crystal & space group & case & theory & remark & result \\
\hline
15R-SiC & R3m & Al on C's site, site 3a at 0 0 0.05 & HSE06 & - & charge-state transition level (3+/2+) under the CBM 2.37 eV; charge-state transition level (2+/+) referenced to the VBM 0.80 eV; charge-state transition level (2+/+) under the CBM 2.06 eV \\
triclinic Pd$_{6}$NiAg$_{3}$Se$_{8}$ & P1 & (12-1) slab & r2SCAN & - & γ$_{surf}$ 0.68 J m-2 \\
monoclinic AlGa$_{5}$N$_{2}$P$_{4}$ & Cm & neutral nitrogen vacancy (site 1 of 2), 36-atom cell, from the pure elements & HSE06 & doubtful: it includes the strain energy of another functional's geometry & ΔE$_{f}$ 2.22 eV \\
Au3SnP7 & P21/m & holes & HSE06+SOC & - & S (600 K, doping 1e+18 cm⁻³) 313 μV K⁻¹; S (600 K, doping 1e+19 cm⁻³) 368 μV K⁻¹; S (600 K, doping 1e+20 cm⁻³) 187 μV K⁻¹; S (600 K, doping 1e+21 cm⁻³) 46 μV K⁻¹ \\
tetragonal Sn$_{2}$GaNb$_{5}$ & I4/mcm & - & r2SCAN & metallic, and in good metals electrons carry most of the heat & Pugh ratio (K/G) 2.00; longitudinal wave speed c$_{L}$ 5.67 km/s; v$_{t}$ 3.11 km/s; mean sound speed 3.47 km/s; Θ$_{D}$ 391 K; κ$_{min}$ 0.95 W/m-K \\
orthorhombic Sn$_{2}$InPd$_{2}$RhY$_{3}$ & Amm2 & - & r2SCAN & - & N(E$_{F}$) with SOC 0.48 per eV per atom \\
monoclinic PbSn$_{2}$Si & C2 & on the lattice of Sn2GeSi & PBEsol & - & electronic DOS in a window of about ±0.2 eV centered on the Fermi energy 0.058 states/eV per atom \\
Zn(0001) on VB(101) (CrB structure) & - & - & r²SCAN+rVV10 & - & work of separation 2.68 J m-2; effective work of adhesion min(W$_{sep}$, 2γ_metal) 1.15 J m-2; contact angle θ 0 °; interface distance d$_{int}$ 1.71 angstrom \\
orthorhombic Ir$_{2}$MnLa$_{2}$ & Immm & - & r2SCAN & - & unsigned on-site spin magnetic moment (Mn, w/ SOC) 3.81 μ_B \\
monoclinic CrIBr$_{2}$ & C2 & spins alternating (001) planes & r2SCAN & doubtful: it includes the strain energy of another functional's geometry & E − E(FM start) -0.46 meV per Cr atom \\
rhombohedral SnCaSe$_{3}$ & R-3 & at 300 K & r²SCAN+rVV10 & - & frequency at which the normalised accumulated lattice thermal conductivity for 100 nm crystallites reaches 50% 44 1/cm; frequency at which the normalised accumulated lattice thermal conductivity for 100 nm crystallites reaches 90% 145 1/cm \\
YIrC2 & Amm2 & - & r2SCAN & - & N(E$_{F}$) with SOC 0.23 per eV per atom; cohesive energy including spin-orbit coupling 6.80 eV/atom \\